Computed values

tetragonal AgHoTe2 (space group P-421m, No. 113) / DFT-HSE06 / n_i(900 K) 9e+15 per cm³
orthorhombic Hf3BN2 (space group Cmcm, No. 63) / DFT-r2SCAN / crystallographic density D_x 13.24 g/cm^3 / energy above the lowest-energy combination of other phases 46 meV per atom / cohesive energy 7.39 eV/atom / electronic DOS g(E_F) 0.29 per eV per atom
tetragonal Pt4Ca2Ge3Sb (space group P-4m2, No. 115), 121Sb Mössbauer effect / DFT-r2SCAN / δ(Sb) relative to InSb 0.83 mm/s / electric quadrupole interaction parameter eQV_zz for antimony 5.94 mm/s / main component V_zz of the EFG tensor at Sb -13.5 ×10²¹ V/m² / Sb quadrupolar asymmetry parameter η_Q 0.00
orthorhombic SnCo2La2C (space group Immm, No. 71) / DFT-r2SCAN / distance between the nearest cobalt and carbon atoms 1.75 Å / distance between the nearest cobalt and tin atoms 2.57 Å / distance between the nearest lanthanum and carbon atoms 2.78 Å
monoclinic Ga2BaSi2O8 (space group C2/c, No. 15) / DFT-HSE06 / electronic contribution to the dielectric constant 2.62 / optical index n 1.62 / optical birefringence 0.016 / reflectivity below the band gap 0.056 / α_e 16.1 Å³ per formula unit
tetragonal BiPd6Ca (space group P4/mmm, No. 123) / DFT-r2SCAN / incompressibility 126 GPa
hexagonal AlCuMg14 (space group P-6m2, No. 187) / DFT-r2SCAN / C11 79.7 GPa / C12 30.2 GPa / C13 22.9 GPa / C33 87.6 GPa / C44 22.8 GPa
Ga2Se2S (space group Cc) / DFT-r2SCAN / C46 -0.6 GPa
tetragonal CuYAsO (space group P4/nmm, No. 129) / DFT-r2SCAN / bare Drude plasma energy 3.59 eV / smallest principal Drude plasma energy ħω_p 1.48 eV / energy of the lowest plasmon mode 1.78 eV / energy width of the transparent range above the plasmon 0.42 eV / absorptance averaged over the solar spectrum in the opaque limit 57 % / visible light transmittance of a 10 nm film 71 %
tetragonal AlMo4S8(001) surface (space group I-4m2, No. 119), 14.5 Å thick / DFT-HSE06 (remark: doubtful) / E_vac − E_CBM 5.12 eV
tetragonal CaSr9Ba2 (space group P4/mmm, No. 123) / DFT-r2SCAN / mean Bader atomic volume of barium 52.0 Å3 / mean Bader atomic volume of strontium 56.7 Å3 / mean Bader atomic volume of calcium 79.8 Å3
ZnCoGeO4 (space group P4122) / r2SCAN+U / r.m.s. amplitude of thermal vibration of Zn along the c-axis at T = 298 K 0.074 Å / root mean square atomic displacement (Zn, ⊥ c, 298 K) 0.070 Å / r.m.s. amplitude of thermal vibration of Co along the c-axis at T = 298 K 0.070 Å / root mean square atomic displacement (Co, ⊥ c, 298 K) 0.066 Å / r.m.s. amplitude of thermal vibration of Ge along the c-axis at T = 298 K 0.058 Å / root mean square atomic displacement (Ge, ⊥ c, 298 K) 0.057 Å
PtSn on diamond(111) / r2SCAN with HSE06 band edges (remark: this method failed its lab check) / Schottky barrier to the conduction band 3.96 eV / Schottky barrier to the valence band 1.33 eV
orthorhombic Zn3Fe5 (space group Cmmm, No. 65) / DFT-r2SCAN / energy width ΔE of the hyperbolic window 0.00 eV / ⟨ε_2^inter⟩ (800–2500 nm) 36
triclinic C4H12F4O2Se2Sn2 (space group P-1, No. 2), +1.2% [100] uniaxial strain / HSE06+D3 / mean atomic volume 12.3 Å3/atom
monoclinic Pb2VO8Se2Cl (space group P21, No. 4) / r2SCAN shifted to the HSE06 gap / theoretical absorption onset relative to the band gap 0.58 eV / lowest photon energy with direct absorption coefficient α_dir ≥ 10 μm⁻¹ 3.82 eV / direct contribution to the absorption coefficient at 589 nm 0.00 per μm / theoretical maximum power conversion efficiency of a 0.5 μm thick solar cell from direct absorption 5.7 %
rhombohedral antimony phosphide (space group R3m, No. 160), neutral V_P defect, supercell of 32 atoms, under antimony-rich conditions / MS0 (remark: doubtful: it includes the strain energy of another functional's geometry) / formation energy E_f 1.63 eV
(CH9N6)(C2H3O2N6) (space group P-1) / HSE06+D3 / theoretical minimum direct band gap 4.71 eV / crystallographic density D_x 1.59 g/cm^3 / energy above the lowest-energy combination of other phases 369 meV per atom
monoclinic Cd4BeMgSe2Te4 (space group C2, No. 5), -1% [010] uniaxial strain / DFT-PBEsol (remark: doubtful) / static dielectric constant κ 10.8
hexagonal CoSc6Te2 (space group P-62m, No. 189) / DFT-r2SCAN / formation energy -0.69 eV/atom
TlTe2 (space group Pnnm) / r2SCAN+rVV10 / crystallographic density D_x 6.74 g/cm^3 / cohesive energy 2.53 eV/atom / electronic DOS g(E_F) 0.411 per eV per atom
inverse spinel magnesium indium oxide (space group P4122, No. 91), T/K = 300 / DFT-r2SCAN / median mean free path of heat-carrying phonons 240 nm / κ-weighted median phonon speed 3.3 km s⁻¹ / median τ of heat-carrying phonons 50 ps
tetragonal ScCu4Se4 (space group I-42m, No. 121) / DFT-r2SCAN / C11 99.0 GPa / C12 46.9 GPa / C13 53.7 GPa / C33 102 GPa / C44 31.7 GPa / C66 37.3 GPa
monoclinic C7H6CdN4S2 (space group P21/c, No. 14) / r2SCAN+rVV10 / main component V_zz of the EFG tensor at Cd -4.82 ×10²¹ V/m² / Cd quadrupolar asymmetry parameter η_Q 0.90